DFT results

With GGA-PBE, we obtain for ZnCd3Se4 (space group P-43m) a unit cell volume of 225.1 Å³ and a number of formula units Z of 1. With PET-OMat-S (machine-learned potential), we obtain for CaCoAgGe2 (space group F222) a unit cell volume (20 atoms) of 375.2 Å³. With r2SCAN+rVV10, we obtain for AsCaNaO4 (space group Cmcm) a unit cell volume (28 atoms) of 378.3 Å³. With r²SCAN, we obtain for In3Sn (space group Pm-3m) a unit cell volume (4 atoms) of 107.8 Å³. With r²SCAN, we obtain for CrMn2Ni (space group Fm-3m) (remark: doubtful: the run may have ended in a false, metastable or unconverged electronic or spin state) a unit cell volume of 223.9 Å³ and a number of formula units Z of 4. With r²SCAN, we obtain for BaPbSr (space group F-43m) a unit cell volume (Z = 4) of 569.9 Å³. With r²SCAN, we obtain for Y3Sc2 (space group C2/c) a unit cell volume of 602.2 Å³ and a number of formula units Z of 4. Calculations on BaO6OsRb2 (space group C2/m) with r²SCAN yield a unit cell volume of 352.4 Å³ and a number of formula units Z of 2.